DFT-r2SCAN predicts that Li2SmGdF8 (space group I-4, No. 82) has a distance to the next conduction band of its spin of 0.00 eV, a distance to the conduction bottom of the other spin of 1.73 eV, a hole mass of 25 m_e, a hole density of states mass of 16 m_e, an effective density of valence states at 300 K of 1.6e+21 per cm³ and a distance to the next valence band of its spin of 0.01 eV.